## Ta3Se2S2 (space group Cm)
MACE-MPA-0 (machine-learned potential) results
remark: doubtful: the cell and its end members may not have kept one structure
mixing enthalpy with respect to C2/m Ta3S4 and C2/m Ta3Se4: 19.88 meV atom⁻¹